DFT results

Formula; Space group; System; Theory; Binding energy Eb for p-type limit, EF = Ev (energy cost of separating the pair) [eV]; Binding energy Eb for EF = Ev + Eg/2 (energy cost of separating the pair) [eV]; Binding energy Eb for n-type limit, EF = Ec (energy cost of separating the pair) [eV]; Binding energy Eb for neutral defects (energy cost of separating the pair) [eV]
diamond cubic Si; Fd-3m; Pt on Si's site next to Sb on Si's site; hybrid DFT (HSE06); -0.23; 0.25; 0.71; 0.82